Computed values

We ran r2SCAN on BeNbB (space group Immm, no. 71) and found that its magnetic moment is 0.00 μB per formula unit.